Computed values

- Nb2P4O15 (space group P21), N on O's site, site 2a at 0.48 0.77 0.72: r2SCAN with HSE06 band edges number of unpaired spins in charge state +2 1, number of unpaired spins in charge state +1 0.00, number of unpaired spins in charge state -1 0.00
- Ag2SO3 (space group No. 14), F atom occupying an O lattice site, site 4e at 0.35 0.22 0.78: r2SCAN with HSE06 band edges number of unpaired spins in charge state +1 0.00, number of unpaired spins in charge state 0 1, number of unpaired spins in charge state -1 0.00
- Bi7Nb3O18 (space group P1), F on O's site, site 1a at 0.31 0.47 0.93: r2SCAN with HSE06 band edges (remark: further charges may be stable) number of unpaired spins in charge state +1 0.00, number of unpaired spins in charge state 0 1
- ZrP2S6 (space group No. 84), Cl atom occupying a S lattice site, site 8k at 0.21 0.31 0.18: r2SCAN with HSE06 band edges number of unpaired spins in charge state +1 0.00, number of unpaired spins in charge state 0 1, number of unpaired spins in charge state -1 0.00
- MgHgSn2P4 (space group No. 82), P-site vacancy: r2SCAN+rVV10 with HSE06 band edges (remark: further charges may be stable) number of unpaired spins in charge state +1 0.00, number of unpaired spins in charge state 0 1, number of unpaired spins in charge state -1 0.00
- MgSiP2 (space group Pna21), Mg vacancy: r2SCAN with HSE06 band edges (remark: further charges may be stable) number of unpaired spins in charge state +2 0.00, number of unpaired spins in charge state -1 1, number of unpaired spins in charge state -2 0.00
- β-K2CO3, native K interstitial: r2SCAN with HSE06 band edges (remark: further charges may be stable) number of unpaired spins in charge state +1 0.00, number of unpaired spins in charge state 0 1
- alpha-Ge3N4, N-on-Ge antisite, site 6c at 0.08 0.51 0: r2SCAN with HSE06 band edges (remark: further charges may be stable) number of unpaired spins in charge state +1 0.00, number of unpaired spins in charge state 0 1, number of unpaired spins in charge state -1 0.00
- MgSeO4 (space group No. 63), Cl atom occupying an O lattice site, site 8f at 0 0.24 0.04: r2SCAN with HSE06 band edges number of unpaired spins in charge state +1 0.00, number of unpaired spins in charge state 0 1, number of unpaired spins in charge state -1 0.00
- NdBi2O4Br (space group P4/mmm), N on O's site: r2SCAN with HSE06 band edges number of unpaired spins in charge state +2 1, number of unpaired spins in charge state +1 0.00, number of unpaired spins in charge state 0 1, number of unpaired spins in charge state -1 0.00
- Lu2ZrO5 (space group Cmcm), interstitial Zr: r2SCAN with HSE06 band edges (remark: further charges may be stable) number of unpaired spins in charge state +4 0.00, number of unpaired spins in charge state +3 1, number of unpaired spins in charge state +1 1, number of unpaired spins in charge state 0 0.00, number of unpaired spins in charge state -1 1, number of unpaired spins in charge state -2 0.00
- GeSe2 (space group No. 43), Sb atom occupying a Ge lattice site, site 16b at 0.12 0.14 -0.02: r2SCAN+rVV10 with HSE06 band edges number of unpaired spins in charge state +1 0.00, number of unpaired spins in charge state 0 1, number of unpaired spins in charge state -1 0.00
- spinel ZnGa2O4 (space group Fd-3m), Zn on Ga's site: r2SCAN with HSE06 band edges (remark: further charges may be stable) number of unpaired spins in charge state 0 1, number of unpaired spins in charge state -1 0.00
- ordered In1.5Ga0.5O3 (space group No. 206), native O interstitial: r2SCAN with HSE06 band edges number of unpaired spins in charge state +1 1, number of unpaired spins in charge state 0 0.00, number of unpaired spins in charge state -2 0.00
- ordered Cd0.8Zn0.2Te (space group No. 160), Mn atom occupying a Zn lattice site: r2SCAN+rVV10 with HSE06 band edges number of unpaired spins in charge state 0 5
- petedunnite (CaZnSi2O6) (space group No. 15), Si-site vacancy: r2SCAN with HSE06 band edges number of unpaired spins in charge state +2 0.00, number of unpaired spins in charge state +1 1, number of unpaired spins in charge state 0 2, number of unpaired spins in charge state -1 1, number of unpaired spins in charge state -2 0.00, number of unpaired spins in charge state -3 1